DFT results

| crystal | symmetry | system | functional | remark | result |
|---|---|---|---|---|---|
| La7B | R-3m | - | r²SCAN | - | maximum on-site magnetic moment 0.28 Bohr magnetons; saturation magnetisation μ_0M_s 0.00 T; magnitude of the spin polarization at the Fermi level 0.00 % |
| cubic ordered Sc<sub>0.75</sub>Al<sub>0.25</sub>N | Pm-3m | -1.5% [001] uniaxial strain | PBEsol | - | ΔE vs. the undeformed cell 3.021 meV atom⁻¹; axial stress under uniaxial loading (tensile positive) -6.054 GPa |
| tetragonal NbNi<sub>4</sub>Al<sub>5</sub> | P4/mmm | neutral Nb-site vacancy, 40-atom supercell, elemental reference states | r²SCAN | - | defect formation energy 1.87 eV |
| triclinic BaSrLaBiO<sub>6</sub>(001) | P-1 | O termination above BaSr, O and 2 O, from the bulk band edges | HSE06 | - | surface IP 5.10 eV |
| tetragonal ScGeMoO<sub>6</sub> | P4<sub>2</sub>nm | - | r2SCAN+U | - | mean on-site interatomic force constant (IFC) for Sc 251 N/m; mean on-site interatomic force constant (IFC) for Ge 357 N/m; mean on-site interatomic force constant (IFC) for Mo 489 N/m; mean on-site interatomic force constant (IFC) for O 235 N/m |
| tetragonal Ti<sub>2</sub>MoRu | P4/mmm | - | SCAN | - | cell volume per atom 14.9 Å3/atom |
| orthorhombic BiScSe<sub>3</sub>(001) | Pnma | - | r2SCAN+rVV10 | - | surface IP 5.70 eV |
| orthorhombic YbPdGa<sub>2</sub> | Cmcm | - | r²SCAN | - | maximum phonon frequency 218 cm⁻¹; phonon band centre 121 cm⁻¹; Debye temperature from the mean phonon frequency 232 K; maximum phonon gap width Δω<sub>max</sub> 17 cm⁻¹; zero-point vibrational energy (ZPVE) 22.5 meV atom⁻¹; specific heat c<sub>v</sub> at 298 K 0.231 J g⁻¹ K⁻¹ |
| NiCr5S8 | P-1 | - | HSE06 | - | calculated single-spin-channel band gap 2.51 eV |
| hexagonal Ba<sub>3</sub>MgSb<sub>2</sub>O<sub>9</sub> | P6<sub>3</sub>/mmc | antimony-121 Mössbauer spectra | r²SCAN | - | Sb isomer shift δ (vs. InSb) 7.86 mm/s; nuclear quadrupole coupling constant of antimony -0.94 mm/s; principal EFG component V<sub>zz</sub> at the Sb site 2.13 ×10²¹ V/m²; asymmetry parameter η of the Sb EFG tensor 0.00 |
| hexagonal Y<sub>7</sub>Pt<sub>3</sub> | P6<sub>3</sub>mc | - | r²SCAN | metallic, and in good metals electrons carry most of the heat | ratio of bulk to shear moduli (K/G) 3.31; longitudinal sound velocity 3.45 km s⁻¹; S-wave velocity V<sub>S</sub> 1.60 km s⁻¹; average sound velocity 1.81 km s⁻¹; T<sub>D</sub> 179 K; minimum lattice thermal conductivity κ<sub>min</sub> 0.41 W/mK |
| V2W3Sn | Cmmm | - | PBEsol | - | cell volume per atom 15.4 Å3/atom |
| cubic TaMnRuSi | F-43m | - | r²SCAN | - | cell volume per atom 13.3 Å3/atom |
| vergasovaite (Cu<sub>3</sub>MoO<sub>5</sub>(SO<sub>4</sub>)) | - | - | r2SCAN+U | - | S NQCC (absolute value) 0.566 MHz; highest S NQR frequency 0.299 MHz |
| tetragonal Cd<sub>3</sub>Mg<sub>2</sub>SeTe<sub>4</sub> | I-4m2 | - | r²SCAN | - | lowest zone-centre optic mode frequency (negative when imaginary) 31.04 cm⁻¹ |
| monoclinic Ge<sub>4</sub>S<sub>7</sub>F<sub>2</sub> | C2 | - | r2SCAN+rVV10 | - | cell volume per atom 22.5 Å3/atom |
| tetragonal Mg<sub>2</sub>WIr<sub>5</sub>B<sub>2</sub> | P4/mbm | - | r²SCAN | - | principal EFG component V<sub>zz</sub> at the Mg site 0.34 ×10²¹ V/m²; asymmetry parameter η of the Mg EFG tensor 0.28; Mg NQCC (absolute value) 1.63 MHz; highest Mg NQR frequency 0.481 MHz; principal EFG component V<sub>zz</sub> at the W site -18.9 ×10²¹ V/m²; asymmetry parameter η of the W EFG tensor 0.00 |
| monoclinic LiCoPO<sub>4</sub> | C2/c | at T = 300 K | r2SCAN+U | - | median mean free path of heat carriers 25 nm; v<sub>median</sub> of heat-carrying phonons 3.7 km s⁻¹; median lifetime of heat-carrying phonons 6.0 ps |
| monoclinic Ag<sub>5</sub>Ni<sub>2</sub>F<sub>12</sub> | C2/m | - | r2SCAN+U | - | C44 10.6 GPa; C55 11.4 GPa; C66 7.1 GPa; C15 4.2 GPa; C25 -3.6 GPa; C35 -0.5 GPa |
| Mg2Cr3VS8 | R-3m | at 600 K | r²SCAN | - | lattice thermal conductivity along the a axis within a single 100 nm grain 2.4 W/mK; intragrain lattice thermal conductivity along b for a grain size of 100 nm 2.4 W/mK; κ<sub>L</sub> along c in a single 100 nm grain 1.9 W/mK |
| (Sb<sub>0.75</sub>Bi<sub>0.25</sub>)<sub>2</sub>Se<sub>3</sub> | Pnma | configurationally random alloy | HSE06 | - | calculated E<sub>g</sub> (with SOC) 1.18 eV; calculated bowing constant of the band gap 0.12 eV; optical bowing coefficient including spin–orbit interaction 0.51 eV |
| hexagonal YAgAl | P-62m | - | PBEsol | - | electronic DOS in a window of about ±0.2 eV centered on the Fermi energy 0.624 states/eV per atom; energy per atom referenced to the Imm2 structure 12.17 meV atom⁻¹ |
| monoclinic CsKF<sub>3</sub> | P2<sub>1</sub>/m | - | r2SCAN shifted to the HSE06 gap | - | calculated excess of the optical onset over the energy gap 0.00 eV; lowest photon energy with direct absorption coefficient α<sub>dir</sub> ≥ 10 μm⁻¹ 3.27 eV; linear absorption coefficient (direct transitions, 589 nm) 0.00 per μm; ideal PCE at 0.5 μm absorber thickness (direct transitions only) 2.0 % |
| PdAuAgIn | I-4m2 | -1.2% biaxial strain in the (100) plane | PBEsol | without LO-TO splitting | highest phonon wavenumber at q = 0 (without LO–TO splitting) 173 cm⁻¹ |